Simulation summary

Formula  Theory  Remark  Result
melt-quenched amorphous 78.2HfO2·10.9La2O3·4Al2O3·6.9ZrO2  r²SCAN with HSE06's shift  a learned potential made the glass  calculated Tauc gap 5.401 eV; refractive index at 633 nm 2.076
amorphous Ti50Al30Hf20 oxide  r²SCAN with HSE06's shift  a learned potential made the glass  calculated Tauc gap 4.15 eV; refractive index at 633 nm 2.153
melt-quenched amorphous 60.3Ta2O5·34.7HfO2·5Lu2O3  r²SCAN with HSE06's shift  a learned potential made the glass  calculated Tauc gap 4.709 eV; refractive index at 633 nm 2.066
amorphous Ge36Sb18Si15Se31  r²SCAN with HSE06's shift  a learned potential made the glass; this method failed a lab check: Tauc gap, between like materials  calculated Tauc gap 0.805 eV